First-principles data

Within DFT-r2SCAN, Mg2FeRh4Sn (P4/mmm) is found to have an average Bader charge of Mg of 1.60 e, an average Bader charge of Fe of 0.64 e, an average Bader charge of Rh of -1.09 e and an average Bader charge of Sn of 0.52 e.
Within DD-RSH-CAM with spin-orbit coupling, SrCaLaBiO6 (Pc) is found to have a calculated band gap of 5.23 eV.
P21/c Pt5Se4(001) on Pnma Sb2Se3(100) was studied in r2SCAN+rVV10 (remark: this method failed a lab check: work of separation), where its work of separation (WoS) equals 0.52 J/m2.
Ca3Rh2Ge4 (C2/m) was studied in DFT-r2SCAN (remark: metallic, and in good metals electrons carry most of the heat), where its B/G equals 1.93, its v_l equals 4.74 km/s, its transverse speed of sound equals 2.62 km/s, its Debye velocity equals 2.92 km/s, its Debye temperature (Θ_D) equals 317 K and its κ_min equals 0.74 W/m-K.
Within r2SCAN+rVV10, a Ni5Ge3(001)/InGaN2(010) [wurtzite (10-10)] junction is found to have a shortest interfacial contact distance of 1.85 Å and an interfacial dipole of 0.446 eV.
NbFeCoZn (F-43m) was studied in DFT-r2SCAN, where its net spin moment equals 0.00 μB per atom.
Eu4OI6 (P63mc) was studied in r2SCAN+rVV10 shifted to the HSE06 gap, where its ordinary-ray index of refraction at a wavelength of 589 nm equals 2.14 and its index of refraction along c at a wavelength of 589 nm equals 2.16.
Ba4Si3Br2 (P21/c) was studied in r2SCAN+rVV10 shifted to the HSE06 gap, where its calculated optical absorption onset relative to E_g equals 0.04 eV, its direct optical absorption onset E_onset at 10 μm⁻¹ equals 1.07 eV, its absorption coefficient at 589 nm from direct transitions equals 24 per μm and its limiting efficiency of a 0.5-micrometre-thick solar cell based on the direct absorption spectrum equals 22.5 %.